crystal	space group	functional	result
MgPdAu4	C2/m	r²SCAN	volume of the conventional unit cell 202.6 Å³; number of atoms in the cell 12
TaIrGe	F-43m	r²SCAN	volume of the conventional unit cell 214.2 Å³; number of atoms in the cell 12
TaW4Ti3	Cmmm	revTPSS	volume of the conventional unit cell (16 atoms) 255.2 Å³; volume per atom 15.95 Å³
CaCu2Bi2	P-3m1	GGA-PBEsol	volume of the conventional unit cell (5 atoms) 119.8 Å³